Calculated properties

AgZnGaSe3 (C2221), temperature: 300
functional: derived from AMSET without the carriers' screening of phonons (r2SCAN's bands fitted to HSE06's, with spin-orbit coupling), and from the phonons' Boltzmann equation (r2SCAN)
dimensionless figure of merit at 600 K, optimised over electron concentration, with the phonon thermal conductivity scaled from 300 K: 0.341